DFT results

| compound | space group | method | result |
|---|---|---|---|
| CsNa2O4Sb | I-42m, #121 | LDA | unit cell volume (16 atoms) 273.5 Å³; volume per atom 17.09 Å³ |
| Ge2SnV | P-4m2, #115 | PET-OMat-S (machine-learned potential) | volume of the conventional unit cell 105.9 Å³; number of atoms in the cell 4 |
| O6RuSr2Zr | I4/m, #87 | PBE | cell volume (20 atoms) 265.2 Å³; volume per atom 13.26 Å³ |
| AgGd2Si3 | Imm2, #44 | r²SCAN+rVV10 | unit cell volume (12 atoms) 240.5 Å³; volume per atom 20.04 Å³ |
| Fe4Mn2Ni5Pt | Pmm2, #25 | PET-OMat-S (machine-learned potential) | cell volume 139.3 Å³; number of atoms in the cell 12 |
| Ca3Ir2B | C2/c | r2SCAN | unit-cell volume 525.6 Å³; number of atoms in the cell 24 |
| gray tin (Sn) | - | r2SCAN | unit cell volume 282.9 Å³; number of atoms in the cell 8 |
| AuBiMg4 | Pmc2_1, #26 | r2SCAN | unit cell volume (12 atoms) 270.0 Å³; volume per atom 22.50 Å³ |
| Be2MgV | P4/mmm, #123 | r2SCAN | unit cell volume (4 atoms) 49.60 Å³; volume per atom 12.40 Å³ |
| Ba4Ga4Se12Sn | P-42_1c, #114 | BLYP | volume of the unit cell (42 atoms) 1365 Å³ |
| ZB AsGa | - | MACE-MPA-0 (machine-learned potential) | cell volume V (Z = 4) 189.0 Å³; volume per atom 23.63 Å³ |
| BiLi2O6Ta | R3, #146 | TM | unit cell volume (hexagonal axes, 30 atoms) 330.7 Å³; volume per atom 11.02 Å³ |